Simulation summary

Task: estimate the r2SCAN meta-GGA result for Tm3Co2Ge4 (thulium cobalt germanide) (space group C2/m).
Answer: Co–Ge nearest-neighbor distance 2.33 Å, Tm–Co nearest-neighbor distance 2.83 Å and Tm–Ge nearest-neighbor distance 2.92 Å

Q: What does r2SCAN+rVV10 give for Ca2AuTe (calcium gold telluride) (space group Cmcm)?
A: The nearest-neighbour Au–Au distance is 2.85 Å and the Ca–Te nearest-neighbor distance is 3.05 Å.